Simulation summary

crystal & functional & remark & electron barrier from the lower sheet into the upper [eV] \\
\hline
vertical WTe$_{2}$/WSTe heterostructure of monolayers & r²SCAN+rVV10 with HSE06 band edges & - & -0.585 \\
vertical TiNBr/In2Se3-tet heterostructure of monolayers & r²SCAN+rVV10 with HSE06 band edges & unreliable, as it has next to no gap & -1.06 \\
vertical WTeS/PtSeTe heterostructure of monolayers & r²SCAN+rVV10 with HSE06 band edges & - & -0.558 \\
vertical ScOBr/Mo$_{0.25}$W$_{0.75}$Se$_{2}$ heterostructure of monolayers & r²SCAN+rVV10 with HSE06 band edges & - & 0.278 \\
PtSe2 on ZrS2 & r²SCAN+rVV10 with HSE06 band edges & - & 0.821 \\
vertical arsenene/HfNI heterostructure of monolayers & r²SCAN+rVV10 with HSE06 band edges & - & 0.362 \\
vertical LaOCl/MoTeSe heterostructure of monolayers & r²SCAN+rVV10 with HSE06 band edges & - & 2.01 \\
vertical CaI$_{2}$/MoS$_{2}$ heterostructure of monolayers & r²SCAN+rVV10 with HSE06 band edges & - & 1.73 \\
HfNI on MoSSe & r²SCAN+rVV10 with HSE06 band edges & - & -0.227 \\
vertical ZnPS$_{3}$/GaGeTe heterostructure of monolayers & r²SCAN+rVV10 with HSE06 band edges & - & 0.371 \\
Bi2Se3 on HfSSe & r²SCAN+rVV10 with HSE06 band edges & - & -0.629 \\
vertical Bi$_{2}$Te$_{3}$/PtSTe heterostructure of monolayers & r²SCAN+rVV10 with HSE06 band edges & unreliable, as it has next to no gap & -1.18 \\
vertical ZrS$_{2}$/MoTe$_{2}$ heterostructure of monolayers & r²SCAN+rVV10 with HSE06 band edges & unreliable, as it has next to no gap & -1.12 \\
vertical WTeSe/GeSe heterostructure of monolayers & r²SCAN+rVV10 with HSE06 band edges & - & -0.738 \\
WSe2 on BiOBr & r²SCAN+rVV10 with HSE06 band edges & - & 1.33 \\
In2Se3-tet on GeS & r²SCAN+rVV10 with HSE06 band edges & - & -0.894 \\